| Crystal | Symmetry | System | Theory | Electronic heat capacity coefficient γ [mJ/(mol K²)] |
|---|---|---|---|---|
| Sn2InPd3 | P-6m2 | at 1 GPa | PBEsol+DMFT | 5.814 |